First-principles data

When RbErZnS₃ (Cmcm) is calculated with r2SCAN+rVV10, the volume is 24.7 Å³/atom.
When Sr₃US₇ (Imm2) is calculated with r2SCAN+rVV10, the hole mass (along a) is 1.3 m_e and the hole mass (along c) is 6.1 m_e.
We ran r2SCAN meta-GGA on BaPt(BO₃)₂ (R3̄) (for T = 300 K) and found that its lattice thermal conductivity is 7.4 W/(m K), its isotopically pure lattice thermal conductivity is 7.4 W/(m K), its lattice thermal conductivity in 100 nm grains is 4.6 W/(m K), its lattice thermal diffusivity is 3.5 mm²/s, its isochoric heat capacity is 2.11 MJ/(m³ K) and its heat capacity weighted anharmonic linewidth percent of frequency is 1.4.
When Sr₂(VO)₃(SeO₃)₅ (Pnma) (at the r2SCAN+U geometry) is calculated with r2SCAN0, the computed band gap is 5.25 eV.
When AlGe₂Si₂As (P3m1) is calculated with r2SCAN meta-GGA, the formation energy is -0.17 eV/atom.
We ran derived from HSE06, and from the study of self-trapping (r2SCAN, with the carrier's self-interaction removed), with any spin-orbit correction on Ba₂Nb₂O₇ (C2/m) and found that its computed band gap, with any spin-orbit shift, less the depth of the self-trapped electron's level is 3.97 eV.
When the (2 2 1) LaCoB₃O₇ surface (Cmme) (outermost layer 2 O, subsurface B) is calculated with r2SCAN+U, the tensile surface stress averaged over directions is 1.3 N/m.
We ran r2SCAN+rVV10 on Ag₂SiS₃ (Cmc2₁) and found that its shear modulus is 14 GPa and its Young's modulus is 38 GPa.
When SrTlB₂O₆ (R3̄) is calculated with PBEsol+D3(BJ), the computed band gap is 0.00 eV.
When an InP(100)/Al₄CO₄(010) junction is calculated with r2SCAN+rVV10, the work of separation is 1.27 J/m², the shortest distance across is 2.17 Å and the interface dipole is 0.775 eV.
When zircon-type ScVO₄ is calculated with HSE06+D3, the formation energy is -2.99 eV/atom.
When Ga_Al in a-Al₂O₃ (averaged over sites) is calculated with r2SCAN meta-GGA (remark: the same calculation in HSE06 failed its lab check; a learned potential made the glass), the transition level above valence band (+1/0) is -0.17 eV, the transition level above valence band (0/-1) is 4.66 eV, the transition level above valence band (-1/-2) is 3.35 eV and the transition level above valence band (0/-2) is 4.01 eV.